Formula, Space group, Method, "E_inv (G0W0, negative for inverted bands) [eV]"
RhSbTe, P213, G0W0 from HSE06 with spin-orbit coupling, 1.64